Simulation summary

CaAu4Al [Cmcm] by r²SCAN → states at the Fermi level per eV per atom of its element (Ca 3d) 0.24, states at the Fermi level per eV per atom of its element (Au 5d) 0.066, states at the Fermi level per eV per atom of its element (Al 3p) 0.39